First-principles data

compound, symmetry, case, measured, method, remark, result
CrAlF₆, P4/mmm, uud state, -, GGA-PBEsol, -, highest spin magnetic moment among all atomic sites 2.282 Bohr magnetons; relative energy (ferromagnetic start = 0) -39.71 meV per Cr atom
Nb₂FeNi₃, P6₃/mmc, -, -, r²SCAN, -, net magnetic moment μ 0.68 μB/atom
double perovskite Cs₂NaScF₆, -, vacant Na site (VNa), -, r²SCAN with HSE06 band edges, further charges may be stable, "spectral width of the emission at room temperature (e⁻ capture, initial q = 0) 0.80 eV"
K6LiFe24S26Cl, Pmm2, -, -, r²SCAN, -, nearest-neighbour Fe–S distance 2.28 Å; nearest-neighbour Li–S distance 2.49 Å; nearest-neighbour K–Cl distance 3.10 Å
o-MoRuP, -, -, -, r²SCAN, -, stiffness matrix element C11 369 GPa; stiffness matrix element C12 229 GPa; stiffness matrix element C13 190 GPa; stiffness matrix element C22 411 GPa; stiffness matrix element C23 193 GPa; stiffness matrix element C33 503 GPa
Sr₃Pt₂Sn₃, C2/m, -, -, r²SCAN, -, density of states at the Fermi level with spin-orbit coupling 0.49 per eV per atom
fluorite thorium dioxide, -, -, bulk modulus = 195.3 GPa, r²SCAN, -, first-order pressure coefficient of the electronic gap 8.0 meV/GPa; computed ∂E_g/∂(ln V) -1.59 eV; computed a_V (lowest direct gap) -1.63 eV; bulk modulus 200 GPa
ScZrIrCu, F4̄3m, -, -, r²SCAN, -, λ at the reflectance dip 440 nm; reflectance at the dip 30 %
Mn₅CoNi, R3m, -, -, GGA-PBEsol, -, E_form 0.02 eV atom⁻¹
Zr₅TiPd₄, P4/mmm, -, -, r²SCAN, -, ρλ figure of merit along the worst transport axis 31.7 ×10⁻¹⁶ Ω m²; current spin polarisation P -1 %
Heusler Pd₂MnSb, -, -, -, r²SCAN, -, stiffness matrix element C11 134 GPa; stiffness matrix element C12 132 GPa; stiffness matrix element C44 54.2 GPa
LaNi2Al, R-3m, -, -, r²SCAN, -, energy width ΔE of the hyperbolic window 0.00 eV; average interband ε₂ between 800 and 2500 nm 25
C₁₈H₁₄N₂O₃, P1̄, -, -, r²SCAN with spin–orbit coupling, -, spin-splitting energy ΔE (VB) 0.00 meV; valence-band spin-splitting strength α_v 0.00 eV Å; conduction band spin-splitting energy 0.00 meV; k-linear conduction-band spin-splitting coefficient 0.00 eV Å
ZB gallium arsenide, -, 2p3/2 core orbital of gallium, -, HSE, -, binding energy relative to the valence band maximum 1113.72 eV
BaSc₂S₄, Pnma, T = 300 K, -, r²SCAN, -, cubic anharmonic force as a percentage of the harmonic force at classical thermal displacements 17; percentage share of four-phonon interactions in the scattering of heat-conducting phonons 4; off-diagonal contribution to lattice thermal conductivity in percent 8
Im3̄m tungsten(110)/Pmc2₁ ScAlN₂(110) [wurtzite (10-10)] stack, -, -, -, r²SCAN+rVV10, this method failed a lab check: work of separation, work of interfacial separation 2.59 J/m²